DFT results

* tetragonal Cu2SrO2 (space group I4_1/amd, #141), +1.5% (001) biaxial strain: DFT-PBEsol lowest ω_opt(Γ) (< 0 if imaginary) 55.92 cm^-1, κl,avg (300 K) 1.706 W/(m K), phonon thermal conductivity κph in the plane normal to c at 300 K 1.538 W/(m K), lattice thermal conductivity in the c direction at 300 K 2.043 W/(m K), direction-averaged lattice contribution to the thermal conductivity at 300 K with every element isotopically pure 1.711 W/(m K)
* tetragonal CuHf2H2 (space group I4/mmm, #139): hybrid DFT (HSE06) (remark: doubtful: it relaxed to a cell whose proportions differ from the given one's by over 8%) lowest ω_opt(Γ) (< 0 if imaginary) 90.22 cm^-1
* trigonal Ga6Se5S (space group P3m1, #156), pressurized to 1.5 GPa: r²SCAN+D3(BJ) lowest ω_opt(Γ) (< 0 if imaginary) 20.87 cm^-1
* Cd6HfO8 (space group Fm-3m): MACE-MPA-0 (machine-learned potential) lowest ω_opt(Γ) (< 0 if imaginary) 54.44 cm^-1
* CaNi2AgZn2 (space group P-3m1), on the lattice of CaAu2AgZn2: DFT-PBEsol lowest ω_opt(Γ) (< 0 if imaginary) 56.24 cm^-1
* antiperovskite AlGd3C: hybrid DFT (HSE06) lowest ω_opt(Γ) (< 0 if imaginary) 71.15 cm^-1
* Cs3PS3 (space group R3m): BLYP (remark: doubtful: it relaxed to a cell whose proportions differ from the given one's by over 8%) lowest ω_opt(Γ) (< 0 if imaginary) 21.10 cm^-1
* cubic MnCrNb2 (space group Fm-3m, #225), uniaxial strain ε = -2% along [001]: DFT-PBEsol lowest ω_opt(Γ) (< 0 if imaginary) 234.1 cm^-1